Computed values

r²SCAN gives ScNi2RuC in P4/mmm, tetragonal an intensity reflection coefficient at 450 nm of 45 %, an intensity reflection coefficient at 550 nm of 49 %, an intensity reflection coefficient at 633 nm of 52 % and an intensity reflection coefficient at 650 nm of 52 %.
r²SCAN predicts that MgFe2Rh3 in P4/mmm, tetragonal has an intensity reflection coefficient at 450 nm of 59 %, an intensity reflection coefficient at 550 nm of 62 %, an intensity reflection coefficient at 633 nm of 59 % and an intensity reflection coefficient at 650 nm of 58 %.
r²SCAN gives CaMgAg4 in F-43m, cubic an intensity reflection coefficient at 450 nm of 54 %, an intensity reflection coefficient at 550 nm of 78 %, an intensity reflection coefficient at 633 nm of 81 % and an intensity reflection coefficient at 650 nm of 82 %.
r2SCAN+rVV10 gives La5InS4 in I4/m an intensity reflection coefficient at 450 nm of 30 %, an intensity reflection coefficient at 550 nm of 35 %, an intensity reflection coefficient at 633 nm of 40 % and an intensity reflection coefficient at 650 nm of 41 %.